| compound | space group | case | theory | remark | result |
|---|---|---|---|---|---|
| copper beryllium tin sulfide (Cu2BeSnS4) | I-42m, #121 | Fe_Sn defect | r2SCAN with HSE06 band edges | further charges may be stable | number of unpaired electrons per defect of charge -1 5 |
| Zn2Ge2As3P | C2 | O on P's site | r2SCAN with HSE06 band edges | - | number of unpaired electrons per defect of charge +1 0.00; number of unpaired electrons per defect of charge 0 1; number of unpaired electrons per defect of charge -1 0.00 |
| Ag2ZnSiSe4 | I-4 | P on Si's site | r2SCAN with HSE06 band edges | - | number of unpaired electrons per defect of charge +1 0.00; number of unpaired electrons per defect of charge 0 1; number of unpaired electrons per defect of charge -1 0.00 |
| Cs2RbGe2Br7 | C2/m | interstitial H | r2SCAN+rVV10 with HSE06 band edges | - | number of unpaired electrons per defect of charge +1 0.00; number of unpaired electrons per defect of charge 0 1; number of unpaired electrons per defect of charge -1 0.00 |
| Ti3Sn7O20 | Cmmm | Nb on Ti's site, site 4l at 0 0.5 0.3 | r2SCAN with HSE06 band edges | further charges may be stable | number of unpaired electrons per defect of charge +1 0.00; number of unpaired electrons per defect of charge 0 1 |
| barium hafnium oxide (Ba2Hf3O8) | C2/m, #12 | Hf_i defect | r2SCAN with HSE06 band edges | further charges may be stable | number of unpaired electrons per defect of charge +4 0.00; number of unpaired electrons per defect of charge +3 1; number of unpaired electrons per defect of charge +2 0.00 |
| MgSeO3 | Pnma | O vacancy, site 8d at 0.18 0.08 0.36 | r2SCAN with HSE06 band edges | further charges may be stable | number of unpaired electrons per defect of charge +2 0.00; number of unpaired electrons per defect of charge +1 1; number of unpaired electrons per defect of charge 0 0.00 |
| calcium yttrium zirconium oxide (CaY2ZrO6) | R3, #146 | V_Zr defect | r2SCAN with HSE06 band edges | - | number of unpaired electrons per defect of charge +4 0.00; number of unpaired electrons per defect of charge +3 1; number of unpaired electrons per defect of charge +2 0.00; number of unpaired electrons per defect of charge 0 0.00; number of unpaired electrons per defect of charge -1 1; number of unpaired electrons per defect of charge -2 0.00 |
| calcium gallium nitride (Ca3Ga2N4) | C2/c, #15 | C_N defect, Wyckoff site 8f, x = 0.12, y = 0.33, z = 0.02 | r2SCAN with HSE06 band edges | - | number of unpaired electrons per defect of charge 0 1; number of unpaired electrons per defect of charge -1 0.00 |
| Ga3AlN4 | Pm | Mg on Al's site | r2SCAN with HSE06 band edges | further charges may be stable | number of unpaired electrons per defect of charge 0 1; number of unpaired electrons per defect of charge -1 0.00 |
| strontium phosphide (Sr3P4) | Fdd2, #43 | Se_P defect, Wyckoff 16b, (x, y, z) = (0.09, 0.17, 0.99) | r2SCAN+rVV10 with HSE06 band edges | - | number of unpaired electrons per defect of charge +1 0.00; number of unpaired electrons per defect of charge 0 1; number of unpaired electrons per defect of charge -1 0.00 |
| CCa4N4 | Pnma, #62 | Si_N defect, 4c lattice site at (0.45, 0.25, 0.13) in reduced coordinates | r2SCAN with HSE06 band edges | further charges may be stable | number of unpaired electrons per defect of charge 0 1; number of unpaired electrons per defect of charge -1 0.00 |
| potassium lanthanum telluride (KLaTe2) | R-3m, #166 | K_La defect | r2SCAN+rVV10 with HSE06 band edges | further charges may be stable | number of unpaired electrons per defect of charge -1 1; number of unpaired electrons per defect of charge -2 0.00 |
| silver copper aluminum oxide (AgCuAl2O4) | P-6m2, #187 | O_i defect | r2SCAN with HSE06 band edges | - | number of unpaired electrons per defect of charge 0 0.00; number of unpaired electrons per defect of charge -1 1; number of unpaired electrons per defect of charge -2 0.00 |
| calcium aluminum oxide (Ca3Al2O6) | I4/mmm, #139 | F_O defect, 8g (0, 0.5, 0.08) | r2SCAN with HSE06 band edges | - | number of unpaired electrons per defect of charge +1 0.00; number of unpaired electrons per defect of charge 0 1; number of unpaired electrons per defect of charge -1 0.00 |
| Ga4As3P | P-43m | As on Ga's site | r2SCAN with HSE06 band edges | further charges may be stable | number of unpaired electrons per defect of charge +2 0.00; number of unpaired electrons per defect of charge +1 1; number of unpaired electrons per defect of charge 0 0.00 |
| In2SnO5 | Cmcm | interstitial In | r2SCAN with HSE06 band edges | further charges may be stable | number of unpaired electrons per defect of charge +3 0.00; number of unpaired electrons per defect of charge +2 1 |
| ottemannite Sn2S3 | Pnma | N on S's site, site 4c at 0.02 0.25 0.39 | r2SCAN+rVV10 with HSE06 band edges | - | number of unpaired electrons per defect of charge +1 0.00; number of unpaired electrons per defect of charge 0 1; number of unpaired electrons per defect of charge -1 0.00 |
| α-BeI2 | Ibam, #72 | V_Be defect | r2SCAN+rVV10 with HSE06 band edges | - | number of unpaired electrons per defect of charge +1 1; number of unpaired electrons per defect of charge -1 1; number of unpaired electrons per defect of charge -2 0.00 |
| α-N4Si3 | P31c, #159 | B_i defect | r2SCAN with HSE06 band edges | further charges may be stable | number of unpaired electrons per defect of charge -3 0.00 |
| ordered Ge0.75Si0.25O2 | P3_221, #154 | H_i defect | r2SCAN with HSE06 band edges | - | number of unpaired electrons per defect of charge +1 0.00; number of unpaired electrons per defect of charge 0 1; number of unpaired electrons per defect of charge -1 0.00 |
| cubic BaO3Sn | Pm-3m, #221 | V_Ba defect | r2SCAN with HSE06 band edges | - | number of unpaired electrons per defect of charge -1 1; number of unpaired electrons per defect of charge -2 0.00 |
| m-O2Zr | - | V_Zr defect | r2SCAN with HSE06 band edges | further charges may be stable | number of unpaired electrons per defect of charge +2 0.00; number of unpaired electrons per defect of charge +1 1; number of unpaired electrons per defect of charge 0 0.00; number of unpaired electrons per defect of charge -4 0.00 |
| ZnGa4As4S | R3m | V on Zn's site | r2SCAN with HSE06 band edges | - | number of unpaired electrons per defect of charge +1 2; number of unpaired electrons per defect of charge 0 3 |